{"compound": "Sn6SiO8", "space_group": "F-43m", "method": "r2SCAN", "cell volume [Å³]": 1111, "number of formula units Z": 4}
{"compound": "Au2GaSn2", "space_group": "Cmc21", "method": "r2SCAN", "cell volume [Å³]": 481.3, "number of formula units Z": 4}
{"compound": "Ti2MoB6", "space_group": "R-3m", "method": "r2SCAN", "cell volume (hexagonal axes, Z = 3) [Å³]": 230.3}
{"compound": "InGa", "space_group": "P4/mmm", "method": "PBEsol", "cell volume [Å³]": 43.48, "number of formula units Z": 1, "volume per atom [Å³]": 21.74}
{"compound": "Sr2Rh4GeAs3", "space_group": "P-4m2", "method": "r2SCAN", "cell volume [Å³]": 186.3, "number of atoms in the cell": 10, "volume per atom [Å³]": 18.63}
{"compound": "W4Re3Ru", "space_group": "Im-3m", "method": "HSE06", "cell volume [Å³]": 243.2, "number of formula units Z": 2}
{"compound": "Nb3B2", "space_group": "P4/mbm", "method": "HSE06", "cell volume (10 atoms) [Å³]": 125.4}
{"compound": "Heusler TiNi2Ga", "space_group": "Fm-3m", "method": "MS-B86bl", "cell volume [Å³]": 199.5, "number of atoms in the cell": 16}
{"compound": "sphalerite ZnSe", "method": "PBEsol", "cell volume [Å³]": 179.5, "number of atoms in the cell": 8, "volume per atom [Å³]": 22.44}
{"compound": "Cu2HgGeSSe3", "space_group": "Cm", "method": "PBEsol", "cell volume [Å³]": 351.2, "number of formula units Z": 2}
{"compound": "C7H6N4O", "space_group": "P-1", "method": "r2SCAN+D3(BJ)", "cell volume [Å³]": 368.9, "number of atoms in the cell": 36}
{"compound": "HgVAl4Se8", "space_group": "F-43m", "method": "PBE", "cell volume [Å³]": 1296, "number of atoms in the cell": 56, "volume per atom [Å³]": 23.14}
{"compound": "Ti2CuAg", "space_group": "P4/mmm", "method": "PBE", "cell volume [Å³]": 63.06, "number of formula units Z": 1}
{"compound": "CaIrO3", "space_group": "Cmcm", "method": "PBEsol", "cell volume (20 atoms) [Å³]": 223.0}
{"compound": "In2AlGaP2As2", "space_group": "Fmm2", "method": "PBEsol", "cell volume (32 atoms) [Å³]": 767.7}
{"compound": "NaNi3O6", "space_group": "C2/m", "method": "r2SCAN", "cell volume [Å³]": 229.2, "number of atoms in the cell": 20}
{"compound": "CdCoO2", "space_group": "R-3m", "method": "PBEsol", "cell volume (hexagonal axes, 12 atoms) [Å³]": 131.0, "volume per atom [Å³]": 10.92}
{"compound": "Sm2Cr2Pt7Al16", "space_group": "Immm", "method": "PBE", "cell volume [Å³]": 922.9, "number of formula units Z": 2}
{"compound": "CdZnGe2As4", "space_group": "I-4", "method": "r2SCAN", "cell volume (16 atoms) [Å³]": 382.1}
{"compound": "LaYMn2Al6", "space_group": "Fm-3m", "method": "PBEsol", "cell volume [Å³]": 754.5, "number of atoms in the cell": 40}
{"compound": "PdPt6Sb", "space_group": "P4/mmm", "method": "r2SCAN", "cell volume (8 atoms) [Å³]": 126.6, "volume per atom [Å³]": 15.83}
{"compound": "Cd5S2Te3", "space_group": "Imm2", "method": "PBEsol", "cell volume [Å³]": 599.6, "number of formula units Z": 2, "volume per atom [Å³]": 29.98}
{"compound": "Cu2SnBi", "space_group": "P3m1", "method": "r2SCAN", "cell volume [Å³]": 320.3, "number of formula units Z": 4}
{"compound": "Hf2SSeTe2", "space_group": "P3m1", "method": "rVV10", "cell volume (6 atoms) [Å³]": 166.9}
{"compound": "KAg2TaS4", "space_group": "Ama2", "method": "r2SCAN+rVV10", "cell volume [Å³]": 852.5, "number of atoms in the cell": 32, "volume per atom [Å³]": 26.64}
{"compound": "Sn3GeN2", "space_group": "P63/mmc", "method": "MACE-MPA-0 (machine-learned potential)", "cell volume [Å³]": 214.3, "number of formula units Z": 2}
{"compound": "Ag18RhN6Se5O18", "space_group": "P1", "method": "r2SCAN", "cell volume [Å³]": 709.0, "number of formula units Z": 1, "volume per atom [Å³]": 14.77}
{"compound": "Rh2Cu7", "space_group": "Fmmm", "method": "SevenNet-l3i5 (machine-learned potential)", "cell volume [Å³]": 452.4, "number of atoms in the cell": 36}
{"compound": "NpP", "space_group": "Pm-3m", "method": "PET-OMat-S (machine-learned potential)", "cell volume (Z = 1) [Å³]": 38.41}
{"compound": "SrCaSn2O6", "space_group": "Imm2", "method": "r2SCAN", "cell volume [Å³]": 259.5, "number of atoms in the cell": 20}
{"compound": "Ag2PbAsI", "space_group": "P3m1", "method": "r2SCAN+rVV10", "cell volume (5 atoms) [Å³]": 137.1}
{"compound": "Pd4Au5In", "space_group": "P-1", "method": "r2SCAN", "cell volume (Z = 1) [Å³]": 166.4}